Simulation summary

Ag13Bi6Mn2O18 (space group R3m), far pair / DFT-PBEsol / cell length a 10.41 Å / lattice parameter c 19.21 Å / d_min(Mn–Mn) 3.037 Å
MgMnS4Zn2 (space group I-42m) / DFT-r2SCAN / modulus of rigidity 25.7 GPa / elastic modulus (E) 68.5 GPa / Poisson ratio (ν) 0.33 / density ρ 3.36 g/cm³ / bulk modulus B 69.0 GPa / universal anisotropy index A^U 0.93